{"formula": "V2N", "sg": "Pmmn", "xc": "r2SCAN+D3", "volume of the conventional unit cell (Z = 2) [Å³]": 61.98, "volume per atom [Å³]": 10.33}
{"formula": "orthorhombic CsAg3F6", "sg": "Cmmm, No. 65", "xc": "SOGGA", "unit cell volume (Z = 2) [Å³]": 343.6, "volume per atom [Å³]": 17.18}
{"formula": "B1 CaTe", "xc": "PET-MAD-S 1.6 (machine-learned potential)", "cell volume [Å³]": 260.4, "number of formula units Z": 4}
{"formula": "hexagonal SnNi5", "sg": "P-62m, No. 189", "xc": "DFT (PBEsol)", "cell volume (Z = 1) [Å³]": 70.41}
{"formula": "orthorhombic Mg2ZrIn3", "sg": "Cmmm, No. 65", "xc": "DFT (r2SCAN)", "unit cell volume [Å³]": 260.5, "number of formula units Z": 2, "volume per atom [Å³]": 21.71}
{"formula": "alpha-P4S3", "xc": "r2SCAN+D4", "cell volume V [Å³]": 1386, "number of formula units Z": 8}
{"formula": "tetragonal RbHg2AsSe", "sg": "I-4m2, No. 119", "xc": "DFT (PBEsol)", "cell volume V (Z = 2) [Å³]": 323.7, "volume per atom [Å³]": 32.37}
{"formula": "rhombohedral BeB12C2", "sg": "R-3m, No. 166", "xc": "DFT (r2SCAN)", "volume of the unit cell (hexagonal axes, Z = 3) [Å³]": 334.3}
{"formula": "wurtzite BAs", "xc": "DFT (r2SCAN)", "volume of the conventional unit cell (Z = 2) [Å³]": 54.69, "volume per atom [Å³]": 13.67}
{"formula": "rock-salt LaS", "xc": "DFT (PBEsol)", "unit cell volume (8 atoms) [Å³]": 195.7, "volume per atom [Å³]": 24.47}
{"formula": "Sr2HfZrO6", "sg": "Fm-3m", "xc": "PET-OMAD-S+D3(BJ) (machine-learned potential)", "cell volume [Å³]": 546.9, "number of formula units Z": 4}
{"formula": "NbS", "sg": "P-6m2", "xc": "DFT (PBEsol)", "unit cell volume (Z = 1) [Å³]": 30.34}